Compound, Space group, Method, Remark, Result
monoclinic Ga₆Te₂Se₃S, "Cm, No. 8", r²SCAN+D3(BJ), -, unit cell volume (24 atoms) 632.5 Å³
trigonal AgInBr₄, "P3m1, No. 156", PBE+D3(BJ), -, unit cell volume 164.0 Å³; number of formula units Z 1; volume per atom 27.33 Å³
Nb3GaB4, Pmmm, r2SCAN meta-GGA, -, unit cell volume (8 atoms) 87.44 Å³
orthorhombic LiCuMnO₄, "Imma, No. 74", r²SCAN+U, -, unit cell volume (28 atoms) 272.4 Å³
hexagonal K₂S, "P6₃/mmc, No. 194", r2SCAN meta-GGA, -, unit cell volume (6 atoms) 170.3 Å³; volume per atom 28.38 Å³
MgIn2, P2/m, r2SCAN meta-GGA, -, unit cell volume 142.7 Å³; number of formula units Z 2
rhombohedral MgGa₂S₄, "R3̄m, No. 166", HSE06+D3, -, unit cell volume (hexagonal axes) 419.6 Å³; number of atoms in the cell 21
rhombohedral MgCdZn₃S₅, "R3m, No. 160", r²SCAN+D3(BJ), -, "unit cell volume (hexagonal axes, 30 atoms) 628.1 Å³"
orthorhombic Ag₃Au, "Pmmn, No. 59", DFT (PBEsol), -, unit cell volume (8 atoms) 134.0 Å³
cubic OsTe₂, "Pa3̄, No. 205", optB86b-vdW, -, unit cell volume (Z = 4) 268.0 Å³
monoclinic InGa₃N₄, "Pc, No. 7", PET-OMat-S (machine-learned potential), -, unit cell volume (16 atoms) 204.0 Å³; volume per atom 12.75 Å³
trigonal Zn₂Hg₄SSe₅, "P3m1, No. 156", WC, -, unit cell volume 313.9 Å³; number of atoms in the cell 12
tetragonal AgCu₂AsS₄, "I4̄2m, No. 121", HSE06 hybrid DFT, -, unit cell volume 316.3 Å³; number of atoms in the cell 16
trigonal Hf₂SnS₂Se₄, "P3m1, No. 156", PET-OMAD-S+D3(BJ) (machine-learned potential), -, unit cell volume 199.9 Å³; number of formula units Z 1; volume per atom 22.21 Å³
Mn2MoN, R3m, r2SCAN meta-GGA, doubtful, unit cell volume (hexagonal axes) 135.6 Å³; number of atoms in the cell 12
hexagonal Ti₃Pd₂PtIn₃, "P6̄2m, No. 189", r2SCAN meta-GGA, -, unit cell volume (Z = 1) 158.2 Å³